Calculated properties

Task: estimate the rev-vdW-DF2 result for lead sulphide (Cmcm).
Answer: unit cell volume 208.0 Å³, number of atoms in the cell 8 and volume per atom 26.00 Å³

Q: What does GGA-PBE give for SrBeSi2N4 (P-62c)?
A: The unit cell volume (16 atoms) is 196.6 Å³.